We ran r2SCAN meta-GGA on a (100)-oriented film of BaCdBiF (about 9 Å thick (on the ordered crystal's own axes)) and found that its electron affinity is 2.24 eV.